According to r²SCAN+U, CuFe₃Lu₄O₁₂ [P1̄] has a magnetic moment of 3.0 μB/formula unit.
At the r²SCAN level, Co₅Hf₆Rh [C2/m] shows a magnetic moment of 0.00 μB/formula unit.
At the r²SCAN level, HIrMn₃ [P6₃/mmc] shows a total magnetic moment per formula unit of 0.00 μB.
According to HLE17, Li₂Na₂NpO₅ [Cm] (remark: another spin order may be lower) has a magnetic moment of 1.0 μB per formula unit.
At the r²SCAN+U level, CeI₄Sr [C2/c] shows a total magnetic moment of 0.00 μB per formula unit.
At the r²SCAN level, GaSn₅Sr [P3m1] shows a magnetic moment of 0.00 μB per formula unit.
At the r²SCAN+rVV10 level, AlAuCuGaTe₄ [I4̄] shows a net magnetisation of 0.00 μB per formula unit.
At the r²SCAN+U level, Ba2Cu5F14 [C2/c] shows a magnetic moment of 0.00 μB per formula unit.
At the vdW-DF-C09 level, BiCuFe [P4/nmm] (remark: another spin order may be lower) shows a net magnetisation of 2.42 μB per formula unit.
At the GGA-PBE level, Au₃Cs₄NiO [Cm] shows a magnetic moment per formula unit of 0.01 μB.
At the r²SCAN level, K2ScPaS4 [P2/m] shows a total spin moment per formula unit of 0.00 μB.
At the r²SCAN0 level, Cs₂F₆LaLi [Fm3̄m] shows a net magnetisation per formula unit of 0.00 μ_B.